First-principles data

NRe3 in No. 187
functional: PET-OMAD-S (machine-learned potential)
unit cell volume (Z = 1): 48.36 Å³

GeO8SiSn2 in No. 47
functional: DFT-r2SCAN
unit cell volume: 125.3 Å³
number of formula units Z: 1
volume per atom: 10.44 Å³

AgZr2 in No. 139
functional: PET-OMAD-S (machine-learned potential)
unit cell volume: 123.3 Å³
number of atoms in the cell: 6

cubic perovskite BiKO3
functional: BLYP
unit cell volume: 86.13 Å³
number of atoms in the cell: 5

Ge4NiPt3Zr4 in No. 6
functional: DFT-PBEsol
unit cell volume (Z = 1): 197.1 Å³

In4P3Sb in No. 8
functional: GFN1-xTB (tight binding)
unit cell volume: 450.9 Å³
number of formula units Z: 2

Ni2CuAl in P4/mmm
functional: DFT-r2SCAN
unit cell volume (Z = 4): 179.5 Å³

Sn3CdSSe3 in R3m
functional: DFT-PBEsol
unit cell volume (hexagonal axes, 24 atoms): 592.6 Å³

Y4CuAg2Al in R-3m
functional: DFT-r2SCAN
unit cell volume (hexagonal axes): 555.1 Å³
number of atoms in the cell: 24

Li2ZnHfS4 in P-42m
functional: DFT-PBEsol
unit cell volume: 167.6 Å³
number of atoms in the cell: 8
volume per atom: 20.95 Å³

ordered PtGe0.5Si0.5 in No. 11
functional: PET-OMAD-S (machine-learned potential)
unit cell volume (8 atoms): 124.2 Å³
volume per atom: 15.52 Å³

alpha-Pt2Si
functional: OFR2
unit cell volume: 92.04 Å³
number of atoms in the cell: 6

RhPd2 in I4/mmm
functional: DFT-r2SCAN
unit cell volume: 88.32 Å³
number of formula units Z: 2

Ca6OSn2 in No. 225
functional: DFT-PBEsol
unit cell volume: 926.1 Å³
number of atoms in the cell: 36

I2KTl in No. 166
functional: DFT-r2SCAN
unit cell volume (hexagonal axes, Z = 3): 533.0 Å³
volume per atom: 44.42 Å³

BaCu3O5Sr in No. 38
functional: DFT-HSE06
unit cell volume: 282.5 Å³
number of formula units Z: 2
volume per atom: 14.12 Å³